DFT (r2SCAN) gives LaSrS2F in No. 129 a vib. entropy (50 K) of 18.5 J/(mol K), a vib. entropy (100 K) of 57.5 J/(mol K), a vib. entropy (200 K) of 122.5 J/(mol K), a vib. entropy (298 K) of 167.5 J/(mol K), a vib. entropy (600 K) of 251.0 J/(mol K) and a vib. entropy (1000 K) of 314.0 J/(mol K).
DFT (r2SCAN) gives Ti4SiN3 in No. 194 an energy above the convex hull of 32 meV atom⁻¹, a crystal binding energy relative to isolated atoms of 6.34 eV per atom, a D(EF) of 0.45 per eV per atom, a Sommerfeld parameter γ from the bare DOS at EF of 8.40 mJ/(mol K²) and a ρ_calc of 4.99 g/cm³.
DFT (r2SCAN) gives Ga4Cu3IrSr2 in No. 115 an energy above the convex hull of 53 meV atom⁻¹, a crystal binding energy relative to isolated atoms of 3.76 eV per atom, a D(EF) of 0.47 per eV per atom, a Sommerfeld parameter γ from the bare DOS at EF of 11.1 mJ/(mol K²), a ρ_calc of 7.42 g/cm³ and a ΔHf (incl. SOC) of -0.382 eV per atom.
DFT (r2SCAN) gives SnAu3Ag2 in No. 65 an energy above the convex hull of 59 meV atom⁻¹, a crystal binding energy relative to isolated atoms of 3.25 eV per atom, a D(EF) of 0.28 per eV per atom, a Sommerfeld parameter γ from the bare DOS at EF of 3.96 mJ/(mol K²), a ρ_calc of 13.91 g/cm³ and a ΔHf (incl. SOC) of -0.030 eV per atom.
DFT (r2SCAN) gives TaInNiSe3 in No. 11 an energy above the convex hull of 87 meV atom⁻¹, a crystal binding energy relative to isolated atoms of 4.40 eV per atom, a D(EF) of 0.11 per eV per atom, a Sommerfeld parameter γ from the bare DOS at EF of 1.56 mJ/(mol K²), a ρ_calc of 7.21 g/cm³ and a ΔHf (incl. SOC) of -0.631 eV per atom.
PBEsol+DMFT predicts that AgNiO2 in C2/m has a linear specific heat coefficient γ of 22.756 mJ/(mol K²).
DFT (r2SCAN) predicts that ordered Hf0.75Ti0.25Ir3 in No. 123 has an energy above the convex hull of 3 meV atom⁻¹, a crystal binding energy relative to isolated atoms of 7.66 eV per atom, a D(EF) of 0.67 per eV per atom, a Sommerfeld parameter γ from the bare DOS at EF of 6.28 mJ/(mol K²), a ρ_calc of 19.92 g/cm³ and a ΔHf (incl. SOC) of -0.824 eV per atom.
r2SCAN+rVV10 predicts that Ba3B2S6 in No. 15 has a vib. entropy (50 K) of 44 J/(mol K), a vib. entropy (100 K) of 123 J/(mol K), a vib. entropy (200 K) of 246 J/(mol K), a vib. entropy (298 K) of 333 J/(mol K), a vib. entropy (600 K) of 506 J/(mol K) and a vib. entropy (1000 K) of 641 J/(mol K).
DFT (r2SCAN) gives Zn2AuAg2 in No. 12 an energy above the convex hull of 30 meV atom⁻¹, a crystal binding energy relative to isolated atoms of 2.52 eV per atom, a D(EF) of 0.24 per eV per atom, a Sommerfeld parameter γ from the bare DOS at EF of 2.80 mJ/(mol K²), a ρ_calc of 11.28 g/cm³ and a ΔHf (incl. SOC) of -0.101 eV per atom.
PBEsol+DMFT gives PtCr in No. 51 (remark: not the ground state) a linear specific heat coefficient γ of 7.686 mJ/(mol K²).
DFT (r2SCAN) gives AgSr6Si2 in No. 71 an energy above the convex hull of 89 meV atom⁻¹, a crystal binding energy relative to isolated atoms of 2.84 eV per atom, a D(EF) of 0.36 per eV per atom, a Sommerfeld parameter γ from the bare DOS at EF of 7.56 mJ/(mol K²) and a ρ_calc of 3.52 g/cm³.
PBEsol+DMFT gives Zr3Sc5Fe2Co6 in C2 a linear specific heat coefficient γ of 53.02 mJ/(mol K²).